Simulation summary

| Compound | Symmetry | Case | Method | Result | experiment |
|---|---|---|---|---|---|
| NbV2S | Cmcm | - | r²SCAN | energy above the convex hull 50 meV atom⁻¹; atomisation energy per atom 5.32 eV atom⁻¹; density of states at the Fermi level 0.88 per eV per atom; unenhanced Sommerfeld coefficient γ 8.32 mJ/(mol K²); density ρ 6.89 g/cm^3 | - |
| Ag2HgGeS4 | Pc | - | r²SCAN+rVV10, harmonic | highest r2SCAN phonon frequency 398 cm-1; lattice vibrational entropy (r2SCAN, T = 298 K) 312.8 J/(mol K); frequency of the leading phonon instability in r²SCAN (negative, 0 if no mode is unstable) 0 cm-1; r2SCAN Ag-projected mean phonon frequency ⟨ω⟩ 69 cm-1; mean force constant of Ag (r2SCAN) 48 N/m | - |
| Nb6C3N | R3 | - | PBEsol+DMFT | γ 15.63 mJ/(mol K²) | - |
| ZrTa2Fe3 | P4/mmm | +2.4% biaxial strain in the (001) plane, other dimensions held | PBEsol+DMFT | γ 42.468 mJ/(mol K²) | - |
| Pd4Pt2Cu3 | C2/m | - | r²SCAN | energy above the convex hull 41 meV atom⁻¹; atomisation energy per atom 4.46 eV atom⁻¹; density of states at the Fermi level 1.16 per eV per atom; unenhanced Sommerfeld coefficient γ 24.57 mJ/(mol K²); density ρ 13.32 g/cm^3; spin-orbit-corrected formation energy per atom -0.075 eV atom⁻¹ | - |
| Y4Se3 | R-3m | - | r²SCAN+rVV10 | energy above the convex hull 22 meV atom⁻¹; atomisation energy per atom 5.37 eV atom⁻¹; density of states at the Fermi level 0.43 per eV per atom; unenhanced Sommerfeld coefficient γ 7.00 mJ/(mol K²); density ρ 5.51 g/cm^3 | - |
| Ca2ScRh7As3 | I-4m2 | - | r²SCAN | energy above the convex hull 35 meV atom⁻¹; atomisation energy per atom 5.01 eV atom⁻¹; density of states at the Fermi level 0.73 per eV per atom; unenhanced Sommerfeld coefficient γ 22.5 mJ/(mol K²); density ρ 7.91 g/cm^3 | - |
| Rb3Ta(O2)4 | I-42m | - | r²SCAN | Cv (T = 50 K) 83 J/(mol K); Cv (T = 100 K) 140 J/(mol K); Cv (T = 200 K) 205 J/(mol K); Cv (T = 298 K) 239 J/(mol K); Cv (T = 600 K) 278 J/(mol K); Cv (T = 1000 K) 292 J/(mol K) | - |
| MoWSi2C4 | P3m1 | - | PBEsol+DMFT | γ 8.080 mJ/(mol K²) | - |
| SrPdZnSn2 | P4/nmm | - | r²SCAN | energy above the convex hull 8 meV atom⁻¹; atomisation energy per atom 3.37 eV atom⁻¹; density of states at the Fermi level 0.36 per eV per atom; unenhanced Sommerfeld coefficient γ 4.25 mJ/(mol K²); density ρ 6.97 g/cm^3; spin-orbit-corrected formation energy per atom -0.593 eV atom⁻¹ | - |
| TlBiPo2 | R-3m | - | r²SCAN+rVV10 | Cv (T = 50 K) 78.0 J/(mol K); Cv (T = 100 K) 93.6 J/(mol K); Cv (T = 200 K) 98.0 J/(mol K); Cv (T = 298 K) 99.2 J/(mol K); Cv (T = 600 K) 99.6 J/(mol K); Cv (T = 1000 K) 99.6 J/(mol K) | - |
| SrBiSb | Cmcm | - | r²SCAN+rVV10 | energy above the convex hull 8 meV atom⁻¹; atomisation energy per atom 3.20 eV atom⁻¹; density of states at the Fermi level 0.24 per eV per atom; unenhanced Sommerfeld coefficient γ 1.74 mJ/(mol K²); density ρ 7.19 g/cm^3; spin-orbit-corrected formation energy per atom -0.777 eV atom⁻¹ | - |
| hcp strontium (Sr) | - | - | r²SCAN | lowest q = 0 optical phonon frequency ν_opt (minus sign if imaginary) 40.98 cm-1; directionally averaged linear coefficient of thermal expansion (CTE) at room temperature 18.62 ppm/K; in-plane (⊥ c) coefficient of linear thermal expansion at room temperature 19.09 ppm/K; αc at room temperature 17.69 ppm/K; overall Grueneisen parameter (T = 300 K) 0.900; heat capacity Cp at room temperature 26.03 J/(mol K) | Sr (Fm-3m): linear thermal expansion coefficient 22.5 10⁻⁶/K (298 K), Grüneisen parameter 0.93; Sr (fcc, Fm-3m): linear thermal expansion coefficient 22.5 10⁻⁶/K (293 K), heat capacity 26.4 J/(mol K) |
| ErMnSi | Pnma | - | r²SCAN | energy above the convex hull 0.0 meV atom⁻¹; density of states at the Fermi level 0.76 per eV per atom; unenhanced Sommerfeld coefficient γ 5.40 mJ/(mol K²); density ρ 7.49 g/cm^3; total magnetization excluding 4f moments 0.00 μB per formula unit | - |
| Ca3CuGa3Si2 | P-62m | - | r²SCAN | energy above the convex hull 109 meV atom⁻¹; atomisation energy per atom 3.57 eV atom⁻¹; density of states at the Fermi level 0.18 per eV per atom; unenhanced Sommerfeld coefficient γ 3.87 mJ/(mol K²); density ρ 4.21 g/cm^3 | - |
| CaPdUSe3 | P21/m | - | r²SCAN | energy above the convex hull 63 meV atom⁻¹; atomisation energy per atom 4.72 eV atom⁻¹; density of states at the Fermi level 0.24 per eV per atom; unenhanced Sommerfeld coefficient γ 3.42 mJ/(mol K²); density ρ 6.98 g/cm^3; spin-orbit-corrected formation energy per atom -1.507 eV atom⁻¹ | - |
| WFe4Al3 | P4/mmm | - | r²SCAN | energy above the convex hull 91 meV atom⁻¹; atomisation energy per atom 4.79 eV atom⁻¹; density of states at the Fermi level 0.51 per eV per atom; unenhanced Sommerfeld coefficient γ 9.60 mJ/(mol K²); density ρ 7.94 g/cm^3; spin-orbit-corrected formation energy per atom -0.114 eV atom⁻¹ | - |
| VS | Pnma | +0.8% uniaxial strain along [100] | PBEsol+DMFT | γ 7.818 mJ/(mol K²) | - |
| Mn2Rh | I4/mmm | - | r²SCAN, harmonic | band-edge frequency ratio f_upper/f_lower of the first phononic bandgap calculated with r2SCAN (1 if no gap exists) 1; zero-point energy (ZPE) calculated with r2SCAN 33.9 meV atom⁻¹; lattice vibrational entropy (r2SCAN, T = 298 K) 90.6 J/(mol K) | - |
| SrLa2Mn6Ge6 | I4/mmm | - | r²SCAN | energy above the convex hull 4 meV atom⁻¹; atomisation energy per atom 4.09 eV atom⁻¹; density of states at the Fermi level 0.44 per eV per atom; unenhanced Sommerfeld coefficient γ 15.5 mJ/(mol K²); density ρ 6.29 g/cm^3 | - |
| MnInAlS4 | I-4 | - | r²SCAN | Cv (T = 50 K) 40.6 J/(mol K); Cv (T = 100 K) 85.4 J/(mol K); Cv (T = 200 K) 135.8 J/(mol K); Cv (T = 298 K) 154.0 J/(mol K); Cv (T = 600 K) 169.4 J/(mol K); Cv (T = 1000 K) 172.9 J/(mol K) | - |
| TaVPd4Ni2 | C222 | - | PBEsol+DMFT | γ 20.080 mJ/(mol K²) | - |
| Pd8Au2Al | C2/m | - | r²SCAN | energy above the convex hull 6 meV atom⁻¹; atomisation energy per atom 4.22 eV atom⁻¹; density of states at the Fermi level 0.85 per eV per atom; unenhanced Sommerfeld coefficient γ 22.1 mJ/(mol K²); density ρ 12.62 g/cm^3; spin-orbit-corrected formation energy per atom -0.290 eV atom⁻¹ | - |
| Cu2Cd2SSe3 | Cmmm | - | PBEsol+DMFT | γ 10.728 mJ/(mol K²) | - |